Computed values

formula, space group, theory, real part of the dielectric function at 633 nm, imaginary permittivity ε″ at 633 nm
Pd4SnGe3, Pm, r2SCAN, -0.07, 25
Mg6Ni5, Immm, r2SCAN, -7.9, 10
MgHfPdZn, F-43m, r2SCAN, -3.1, 9.6
Sc3Fe7B2, R-3m, r2SCAN, -3.5, 21
Cu6Se2S, C2/m, r2SCAN, 12, 11
LaRuBN, P4/nmm, r2SCAN, 0.81, 12
BaZn6Ge2, P4/mmm, r2SCAN, 2.9, 29
La3Au2Zn, Cmmm, r2SCAN, -6.1, 19
Co8Al, I4/mmm, r2SCAN, -10, 23
Mg3Pd3Al, R-3m, r2SCAN, -14, 7.0
Nb5Sb4, I4/m, r2SCAN, 3.9, 19
La3In, I4/mmm, r2SCAN, -12, 23
Na6AgCl8, Fm-3m, r2SCAN, 2.9, 1.4
Sc6InAl5, Immm, r2SCAN, -2.9, 29
BaPtCuGa5, Imm2, r2SCAN, -9.2, 25
Pd8GeBi2, Immm, r2SCAN, -5.6, 17